Computed values

## YScAs (I4/mmm, tetragonal)
r²SCAN results
resistivity × MFP, worst axis: 32.4 ×10⁻¹⁶ Ω m²
spin polarization P of the electric current: 29 %

## Pm-3m SrHg(111) on P3221 SiO2(10-10)
r²SCAN+rVV10 with HSE06 band edges results
remark: this method failed a lab check: a barrier's change between two metals on one substrate
n-type SBH: 3.00 eV
p-type SBH: 4.87 eV

## Nb$_2$Ru$_3$Sn$_2$ (R3m, rhombohedral), hole transport
r²SCAN + spin-orbit coupling results
remark: The undoped crystal's own electrons and holes change the coefficient by 10 μV/K or more up to 10¹⁸ per cm³ at 300 K, up to 10¹⁹ at 600 K and up to 10²⁰ at 900 K, and the second set's often at heavier doping and lower temperature too. Those values, of which some even have their sign reversed, hang on the gap, and on giving electrons and holes the same relaxation time. HSE06 gives these bands a gap of 0.69 eV
largest ratio of power factor to scattering time at 300 K: 14 ×10¹⁰ W/(m K² s)
largest ratio of power factor to scattering time at 600 K: 37 ×10¹⁰ W/(m K² s)
largest ratio of power factor to scattering time at 900 K: 62 ×10¹⁰ W/(m K² s)

## Ag$_5$Cu (Cm, monoclinic), (010) surface, 8.5-Å-thick slab
N12 results
theoretical bandgap energy: 0.0 eV